NaTi2O4 (Fd-3m) was studied in GFN1-xTB (tight binding), where its cell volume equals 508.4 Å³ and its number of atoms in the cell equals 56.